With r²SCAN, we obtain for GaPt3Ni (Cmcm, No. 63) a D(EF) of 0.57 per eV per atom.
With r²SCAN, we obtain for Ba2CdGa7 (P-4m2) a D(EF) of 0.31 per eV per atom.